C2 Sn1 Ta2 Zr1 in P-6m2 by DFT-r2SCAN => net spin moment 0.00 μ_B/atom
RaCrN3 in P21/m by DFT-r2SCAN => net spin moment 0.20 μ_B/atom
CaCo2Zn9 in I41/amd by DFT-r2SCAN => net spin moment 0.00 μ_B/atom
O4 Ti1 V1 in C2221 by r2SCAN+U => net spin moment 0.17 μ_B/atom
B1 Fe14 Y2 in P42/mnm by r2SCANh => net spin moment 2.07 μ_B/atom; vs experimental value: saturation moment per atom 1.74 μB (magnetisation measurement)
Ag1 Cu1 F6 in R-3, +1.2% biaxial strain in the (11-20) plane by HISS => net spin moment 0.00 μ_B/atom
La3SnN in P63/mmc by DFT-r2SCAN (remark: the magnetic order is undecided) => net spin moment 0.06 μ_B/atom
Na2 O9 Te4 in P-1 by DFT-HSE06 => net spin moment 0.00 μ_B/atom
Co1 Ir1 Si4 Ta2 Zr2 in C222 by DFT-HSE06 => net spin moment 0.33 μ_B/atom
Ca1 Cr1 F6 in Fm-3m, on the lattice of CaTiF6 by DFT-PBEsol => net spin moment 0.25 μ_B/atom
Ag9 Ga2 Pt7 in P3m1 by DFT-r2SCAN => net spin moment 0.00 μ_B/atom
CaReF6 in R-3, -1.6% uniaxial strain along [0001] by B1WC => net spin moment 0.38 μ_B/atom
Li4 Pd1 in I4/m by DFT-r2SCAN => net spin moment 0.00 μ_B/atom
Ag1 Mn1 O8 Se2 in P-1 by DFT-HSE06 => net spin moment 0.00 μ_B/atom
Ag1 Pt2 Rh4 Ru1 in R-3m by DFT-PBEsol => net spin moment 0.37 μ_B/atom
BiZr2O2 in I4/mmm by DFT-r2SCAN => net spin moment 0.00 μ_B/atom
Cr2 Ge3 Ti3 in P63/mcm by DFT-r2SCAN => net spin moment 0.00 μ_B/atom
Ir2 Ni2 W1 in C2/m by DFT-r2SCAN => net spin moment 0.14 μ_B/atom
Ge5 La8 S1 in I-4 by DFT-r2SCAN => net spin moment 0.12 μ_B/atom
Hf1 S1 in Fm-3m by DFT-r2SCAN => net spin moment 0.00 μ_B/atom
Ca2FeNbO6 in P1 by DFT-r2SCAN => net spin moment 0.00 μ_B/atom
Mn1 Ni6 W1 in P4/mmm by DFT-r2SCAN => net spin moment 0.00 μ_B/atom
rock-salt EuS in Fm-3m by r2SCAN+rVV10 => net spin moment 3.50 μ_B/atom; vs experimental value: saturation moment per atom 3.4 μB (extrapolated to 0 K)
Ni6 Si2 Tm3 in Im-3m by DFT-r2SCAN (remark: 4f moments left out) => net spin moment 0.00 μ_B/atom
I2 O1 Ta1 in C2/m by rev-vdW-DF2 => net spin moment 0.00 μ_B/atom
Au2 O3 S1 Se3 in C2/m by r2SCAN+rVV10 => net spin moment 0.00 μ_B/atom
Ca1 Co1 N2 Sr1 in C2/m by DFT-r2SCAN => net spin moment 0.00 μ_B/atom
Bi7 I1 La7 O32 Tb1 in P1 by DFT-r2SCAN (remark: 4f moments left out) => net spin moment 0.00 μ_B/atom
Cl6 In1 Sn1 Ti1 in C2 by r2SCAN+U+rVV10 => net spin moment 0.11 μ_B/atom
Ba1 Ca1 Co2 O8 in C2 by SOGGA => net spin moment 0.17 μ_B/atom
As3 In1 O9 in P-6c2 by DFT-r2SCAN => net spin moment 0.00 μ_B/atom
Mo1 S8 Te3 in R-3m by rev-vdW-DF2 => net spin moment 0.03 μ_B/atom